Calculated properties

We ran MACE-MPA-0 (machine-learned potential) on Ca3Bi3As2PSeS2 (space group No. 1) and found that its compression modulus is 49 GPa.